Calculated properties

When K2Zr3Pd9P7 (potassium zirconium palladium phosphide) (P-6, #174) is calculated with r2SCAN, the unit cell volume (Z = 1) is 349.2 Å³.